DFT results

Crystal	Symmetry	System	Theory	Remark	Result
4H-SiC	P63mc	substitutional Ge on the Si site paired with substitutional Ti on the Si site	r²SCAN	-	lowest calculated energy vs. the NN pair (charge 0, separation 4.36 Å) -0.02 eV
GaN	-	substitutional As on the N site paired with substitutional Mg on the Ga site	r²SCAN	As_N–Mg_Ga can rearrange into a lower defect	lowest calculated energy vs. the NN pair (charge -1, separation 3.23 Å) -0.44 eV; lowest calculated energy vs. the NN pair (charge -1, separation 3.73 Å) -0.26 eV; lowest calculated energy vs. the NN pair (charge -1, separation 3.74 Å) -0.23 eV; lowest calculated energy vs. the NN pair (charge -1, separation 4.54 Å) -0.18 eV
2H-WSe2	P63/mmc	substitutional P on the Se site paired with substitutional Re on the W site	r²SCAN	-	lowest calculated energy vs. the NN pair (charge 0, separation 4.14 Å) 0.23 eV; lowest calculated energy vs. the NN pair (charge 0, separation 4.81 Å) 0.41 eV; lowest calculated energy vs. the NN pair (charge 0, separation 5.28 Å) 0.24 eV
ZnO	-	substitutional Al on the Zn site paired with substitutional Mg on the Zn site	r²SCAN	-	lowest calculated energy vs. the NN pair (charge +1, separation 4.56 Å) -0.01 eV
wurtzite AlN	P63mc	C on N's site next to Mg on Al's site	r²SCAN	-	lowest calculated energy vs. the NN pair (charge -2, separation 3.08 Å) -0.57 eV; lowest calculated energy vs. the NN pair (charge -2, separation 3.64 Å) -0.55 eV; lowest calculated energy vs. the NN pair (charge -2, separation 4.37 Å) -0.54 eV
MgO	Fm-3m	vacancy of Mg next to a vacancy of Mg	r²SCAN	v_Mg–v_Mg(-4) may not be converged	lowest calculated energy vs. the NN pair (charge -4, separation 4.21 Å) -0.14 eV
GaAs	-	substitutional Mg on the Ga site paired with substitutional Si on the Ga site	r²SCAN	-	lowest calculated energy vs. the NN pair (charge 0, separation 5.67 Å) 0.11 eV
CuAu-type In0.5Ga0.5As	-	substitutional S on the As site paired with substitutional Zn on the Ga site, an ordered alloy	r²SCAN	-	lowest calculated energy vs. the NN pair (charge 0, separation 4.84 Å) 0.28 eV; lowest calculated energy vs. the NN pair (charge 0, separation 5.01 Å) 0.30 eV
monoclinic HfO2	P21/c	Sc on Hf's site next to a vacancy of O	r²SCAN	-	lowest calculated energy vs. the NN pair (charge +1, separation 3.57 Å) 0.48 eV; lowest calculated energy vs. the NN pair (charge +1, separation 3.73 Å) 0.56 eV; lowest calculated energy vs. the NN pair (charge +1, separation 3.92 Å) 0.52 eV; lowest calculated energy vs. the NN pair (charge +1, separation 4.28 Å) 0.52 eV; lowest calculated energy vs. the NN pair (charge +1, separation 4.52 Å) 0.51 eV; lowest calculated energy vs. the NN pair (charge +1, separation 4.77 Å) 0.52 eV
cubic Y2O3	Ia-3	substitutional F on the O site paired with an O vacancy	r²SCAN	-	lowest calculated energy vs. the NN pair (charge +3, separation 3.93 Å) 0.05 eV; lowest calculated energy vs. the NN pair (charge +3, separation 4.24 Å) 0.32 eV; lowest calculated energy vs. the NN pair (charge +3, separation 4.55 Å) 0.31 eV; lowest calculated energy vs. the NN pair (charge +3, separation 4.57 Å) 0.41 eV; lowest calculated energy vs. the NN pair (charge +3, separation 4.67 Å) -0.08 eV; lowest calculated energy vs. the NN pair (charge +3, separation 4.87 Å) -0.16 eV
fluorite CaF2	-	substitutional La on the Ca site paired with a F vacancy	r²SCAN	La_Ca–v_F(+2) is lower with its parts further apart	lowest calculated energy vs. the NN pair (charge +2, separation 4.51 Å) -0.48 eV